Computed values

## trigonal AlB2N2P [No. 156]
PET-MAD-S 1.6 (machine-learned potential) results
unit-cell volume (6 atoms): 56.12 Å³

## orthorhombic Y3CuO6 [No. 65]
r2SCAN+rVV10 results
unit-cell volume (Z = 2): 270.6 Å³
volume per atom: 13.53 Å³

## BiNbO4 [Cc]
DFT (r2SCAN) results
unit-cell volume (Z = 4): 436.6 Å³

## In2Al3Sb5 [I-4m2]
r2SCAN+rVV10 results
unit-cell volume: 625.2 Å³
number of atoms in the cell: 20

## tetragonal Sc2TiZn [No. 123]
DFT (PBEsol) results
unit-cell volume: 75.70 Å³
number of formula units Z: 1

## tetragonal BaCuBi [No. 109]
MACE-MPA-0 (machine-learned potential) results
unit-cell volume (Z = 4): 378.2 Å³

## In2Al2P3Sb [R3m]
DFT-LDA results
unit-cell volume (hexagonal axes): 586.9 Å³
number of formula units Z: 3

## SbB2N3 [P3m1]
rev-vdW-DF2 results
unit-cell volume: 133.6 Å³
number of atoms in the cell: 12

## Ag2ZnPtS4 [P1]
r2SCAN+rVV10 results
unit-cell volume: 1545 Å³
number of formula units Z: 10

## CaAg2SnBr6 [R-3]
r2SCAN+rVV10 results
unit-cell volume (hexagonal axes): 894.9 Å³
number of atoms in the cell: 30
volume per atom: 29.83 Å³

## orthorhombic Ta3CoAu2Zn6 [No. 65]
PET-OMat-S (machine-learned potential) results
remark: not the ground state
unit-cell volume: 372.7 Å³
number of formula units Z: 2

## orthorhombic Ba2TiSnO6 [No. 25]
MACE-MPA-0+D3(BJ) (machine-learned potential) results
unit-cell volume: 136.8 Å³
number of atoms in the cell: 10

## hexagonal Hf3Cu4SiGe [No. 174]
PET-OMAD-S (machine-learned potential) results
unit-cell volume (Z = 1): 134.7 Å³
volume per atom: 14.97 Å³

## cubic NbCoSi [No. 216]
DFT (PBEsol) results
unit-cell volume (12 atoms): 173.0 Å³

## orthorhombic LaHgS2 [No. 51]
DFT (PBEsol) results
unit-cell volume (Z = 2): 192.8 Å³
volume per atom: 24.09 Å³

## HfZrMoAu [P4mm]
optB86b-vdW results
unit-cell volume (Z = 1): 75.03 Å³

## tetragonal CrTa2O6 [No. 136]
DFT (PBE) results
unit-cell volume: 207.7 Å³
number of atoms in the cell: 18
volume per atom: 11.54 Å³

## tetragonal Y4InSe2S [No. 139]
HSEsol results
unit-cell volume: 383.1 Å³
number of formula units Z: 2

## tetragonal Sc3MnPd4 [No. 123]
MACE-MPA-0 (machine-learned potential) results
unit-cell volume: 139.8 Å³
number of atoms in the cell: 8

## trigonal HfMn3Ga8 [No. 156]
SevenNet-l3i5 (machine-learned potential) results
unit-cell volume: 197.1 Å³
number of formula units Z: 1

## trigonal BaInPbH [No. 156]
DFT (r2SCAN) results
unit-cell volume: 110.8 Å³
number of atoms in the cell: 4
volume per atom: 27.70 Å³

## jeppeite (K2Ti6O13) [C2/m]
BLYP results
unit-cell volume (Z = 2): 562.0 Å³
volume per atom: 13.38 Å³

## orthorhombic PbZrSi2O8 [No. 51]
r2SCAN+rVV10 results
unit-cell volume (24 atoms): 268.6 Å³

## cubic diplatinum silicide [No. 225]
DFT (PBEsol) results
unit-cell volume (Z = 4): 182.4 Å³